DFT results

With PET-OMAD-S (machine-learned potential), we obtain for CuPt-ordered AlInP2 an elastic stiffness coefficient c44 of 29.39 GPa, a ν_VRH of 0.299, a theoretical Vickers hardness (Hv, empirical model) of 5.118 GPa, a polycrystalline longitudinal elastic wave velocity vl of 5.651 km s⁻¹, a transverse elastic wave velocity in the polycrystal of 3.024 km s⁻¹ and a Debye characteristic temperature from elastic data of 354.5 K.